With HSE06 with spin–orbit coupling, we obtain for InBiTe3 (space group P21/m) a thermopower S at 300 K (undoped, direction of third-highest electrical conductivity) of -142 uV/K, a thermopower S at 600 K (undoped, direction of third-highest electrical conductivity) of -149 uV/K and a thermopower S at 900 K (undoped, direction of third-highest electrical conductivity) of -115 uV/K.

Calculations on AlPd2Ba2 (space group C2/c) with r2SCAN meta-GGA yield a Pd quadrupolar coupling magnitude of 168 MHz, a maximum palladium nuclear quadrupole resonance (NQR) frequency of 49.2 MHz, an electric field gradient V_zz at Al of -1.12 ×10²¹ V/m², an Al quadrupolar asymmetry parameter η_Q of 0.60, an Al quadrupolar coupling magnitude of 3.98 MHz and a maximum aluminum nuclear quadrupole resonance (NQR) frequency of 1.12 MHz.

With HSE06 hybrid DFT, we obtain for LaAc2P3 (space group Immm) a theoretical E_g of 0.4 eV.

Calculations on SnAl2Au6 (space group C2/m) with r2SCAN meta-GGA yield an orbital-resolved DOS at E_F for Au 5d (eV⁻¹ per Au atom) of 0.081, an orbital-resolved DOS at E_F for Al 3p (eV⁻¹ per Al atom) of 0.35, an orbital-resolved DOS at E_F for Sn 5s (eV⁻¹ per Sn atom) of 0.086 and an orbital-resolved DOS at E_F for Sn 5p (eV⁻¹ per Sn atom) of 0.49.

With r2SCAN meta-GGA, we obtain for IrSiS (space group P21) (remark: signs depend on the cell's orientation) a piezoelectric stress constant (e14) of -0.02 C m⁻², a piezoelectric stress constant (e16) of -0.12 C m⁻², a piezoelectric stress constant (e21) of -0.05 C m⁻², a piezoelectric stress constant (e22) of -0.20 C m⁻², a piezoelectric stress constant (e23) of -0.04 C m⁻² and a piezoelectric stress constant (e25) of 0.10 C m⁻².

Calculations on HfTiMnRh (space group F-43m) with r2SCAN meta-GGA yield a mean atomic volume of 15 Å3/atom.

Calculations on Tl2Sc5O2 (space group P4/mmm) with r2SCAN meta-GGA yield a mean atomic volume of 19 Å3/atom.

Calculations on FrSbCl4 (space group C2/m) with r²SCAN+rVV10 yield a ⟨q_Bader⟩(Fr) of 0.89 e, a ⟨q_Bader⟩(Sb) of 1.70 e and a ⟨q_Bader⟩(Cl) of -0.65 e.

Calculations on Cd2RhSr (space group Cmcm) with r2SCAN meta-GGA yield an electric field gradient V_zz at Cd of 6.56 ×10²¹ V/m² and a Cd quadrupolar asymmetry parameter η_Q of 0.45.

With HSE06 hybrid DFT, we obtain for ε-SnAg3 (ε = +1.5% along [010], all other strain components zero) (remark: without LO-TO splitting) a highest optical phonon frequency at Γ of 151 cm⁻¹.

With r²SCAN+rVV10, we obtain for In2Te3 (space group C2/m) a K_0 of 20 GPa.

Calculations on InAsS3 (space group Cmc21) with HSE06 hybrid DFT yield a theoretical smallest valence-to-conduction band separation at the same k-point of 2.06 eV and a theoretical band gap with SOC of 1.49 eV.